Computed values

crystal  symmetry  theory  remark  result
Al4 Cu1 Rb2 Si2  I4/mmm  r2SCAN+rVV10  -  volume of the conventional unit cell (18 atoms) 403.0 Å³
Au1 Ca2 Pd1  P4/mmm  HISS+SOC  -  unit-cell volume 93.04 Å³; number of formula units Z 1
Sr2IrBiO6  P-1  r2SCAN  not the ground state; doubtful  conventional cell volume (10 atoms) 143.3 Å³; volume per atom 14.33 Å³
Fr1 Mn4 O8  C2/m  r2SCAN+U  -  unit cell volume (Z = 2) 430.0 Å³; volume per atom 16.54 Å³
Ir1 Ti1 Zn2  P21/m  r2SCAN  -  unit cell volume (Z = 2) 115.1 Å³; volume per atom 14.39 Å³
double perovskite K2NaGaF6  -  r2SCAN+rVV10  -  cell volume (40 atoms) 543.6 Å³
F9 Lu1 Sc2  R-3  r2SCAN  -  unit-cell volume (hexagonal axes, Z = 3) 454.3 Å³
Al3 As2 N1  I-4m2  WC  -  conventional cell volume (12 atoms) 213.0 Å³